First-principles data

Task: estimate the DFT (r2SCAN) result for SrRuO3 (C2/m, monoclinic) (remark: the magnetic order is undecided).
Answer: magnetic moment per formula unit 0.67 μB